Simulation summary

With r²SCAN, harmonic, we obtain for Ti2CN in R-3m a ratio of the lowest phonon gap's upper edge to its lower (1 if there is no gap) by r2SCAN of 1.1, a zero-point energy by r2SCAN of 78.6 meV per atom and a vibrational entropy at 298 K by r2SCAN of 54.8 J/(mol K). Calculations on BaFe2P2 (barium iron phosphide) in I4/mmm with r²SCAN yield a vibrational entropy (50 K) of 15.0 J/(mol K), a vibrational entropy (100 K) of 47.5 J/(mol K), a vibrational entropy (200 K) of 106.5 J/(mol K), a vibrational entropy (298 K) of 149.5 J/(mol K), a vibrational entropy (600 K) of 232.0 J/(mol K) and a vibrational entropy (1000 K) of 295.0 J/(mol K). Calculations on CoFeTa4O12 (cobalt iron tantalum oxide) in Cmmm with r²SCAN+U yield an isochoric heat capacity (50 K) of 54 J/(mol K), an isochoric heat capacity (100 K) of 142 J/(mol K), an isochoric heat capacity (200 K) of 272 J/(mol K), an isochoric heat capacity (298 K) of 342 J/(mol K), an isochoric heat capacity (600 K) of 416 J/(mol K) and an isochoric heat capacity (1000 K) of 436 J/(mol K). Calculations on Bi3Mn4O12(NO3) (bismuth manganese oxynitrate) in P312 with r²SCAN+U+rVV10 yield an isochoric heat capacity (50 K) of 87 J/(mol K), an isochoric heat capacity (100 K) of 179 J/(mol K), an isochoric heat capacity (200 K) of 322 J/(mol K), an isochoric heat capacity (298 K) of 412 J/(mol K), an isochoric heat capacity (600 K) of 518 J/(mol K) and an isochoric heat capacity (1000 K) of 550 J/(mol K). With r²SCAN, we obtain for U3O8(OH)2 in P-1 a vibrational entropy (50 K) of 32 J/(mol K), a vibrational entropy (100 K) of 96 J/(mol K), a vibrational entropy (200 K) of 219 J/(mol K), a vibrational entropy (298 K) of 320 J/(mol K), a vibrational entropy (600 K) of 531 J/(mol K) and a vibrational entropy (1000 K) of 705 J/(mol K). With PBEsol+DMFT, we obtain for Cr2NiZn intermetallic in P4/mmm an electronic heat capacity coefficient γ of 19.092 mJ/(mol K²). With PBEsol+DMFT, we obtain for VFe2Ni in P4/mmm (at 2.5 GPa) an electronic heat capacity coefficient γ of 34.956 mJ/(mol K²). Calculations on Cu3Cr2O8 (copper chromium oxide) in P-1 with r²SCAN+U yield an energy above hull of 50 meV/atom, a states at Fermi level of 0.21 per eV per atom, an unenhanced Sommerfeld coefficient of 6.4 mJ/(mol K²) and a density of 4.60 g/cm³. Calculations on CaScAu2Ga2 intermetallic in P-3m1 with r²SCAN yield an energy above hull of 0.0 meV/atom, a cohesive energy of 3.91 eV/atom, a states at Fermi level of 0.37 per eV per atom, an unenhanced Sommerfeld coefficient of 5.28 mJ/(mol K²), a density of 8.48 g/cm³ and a formation energy with spin-orbit coupling of -0.831 eV/atom. With r²SCAN, we obtain for genthelvite (Zn4Be3Si3O12S) an isochoric heat capacity (50 K) of 44 J/(mol K), an isochoric heat capacity (100 K) of 136 J/(mol K), an isochoric heat capacity (200 K) of 274 J/(mol K), an isochoric heat capacity (298 K) of 368 J/(mol K), an isochoric heat capacity (600 K) of 499 J/(mol K) and an isochoric heat capacity (1000 K) of 543 J/(mol K). With r²SCAN, we obtain for VSb2 (vanadium diantimonide) in C2/m an energy above hull of 88 meV/atom, a cohesive energy of 3.36 eV/atom, a states at Fermi level of 0.20 per eV per atom, an unenhanced Sommerfeld coefficient of 1.38 mJ/(mol K²), a density of 7.76 g/cm³ and a formation energy with spin-orbit coupling of -0.102 eV/atom. With r²SCAN, we obtain for Heusler Ru2MnSi an energy above hull of 0.0 meV/atom, a cohesive energy of 5.69 eV/atom, a states at Fermi level of 0.49 per eV per atom, an unenhanced Sommerfeld coefficient of 4.60 mJ/(mol K²) and a density of 9.30 g/cm³. With r²SCAN+rVV10, we obtain for non-crystalline ZnO–GeO2–TeO2 (18 mol% ZnO, 5 mol% GeO2, 77 mol% TeO2) (remark: a learned potential made the glass) a vibrational entropy at 300 K of 2.92 k_B per atom and a zero-point energy of 61.4 meV/atom. Calculations on CdZnSi2As4 in I-4 with r²SCAN yield a vibrational entropy (50 K) of 30.4 J/(mol K), a vibrational entropy (100 K) of 86.4 J/(mol K), a vibrational entropy (200 K) of 181.6 J/(mol K), a vibrational entropy (298 K) of 250.4 J/(mol K), a vibrational entropy (600 K) of 382.4 J/(mol K) and a vibrational entropy (1000 K) of 483.2 J/(mol K). With r²SCAN, we obtain for BaPd2F11 (barium palladium fluoride) in I4/mcm an energy above hull of 40 meV/atom, a cohesive energy of 3.37 eV/atom, a states at Fermi level of 0.74 per eV per atom, an unenhanced Sommerfeld coefficient of 24.5 mJ/(mol K²) and a density of 4.00 g/cm³. Calculations on Cs4ZnSnBi2Te2 in Pccm with r²SCAN, harmonic, at constant volume yield a harmonic heat capacity at 298 K by r2SCAN of 246 J/(mol K).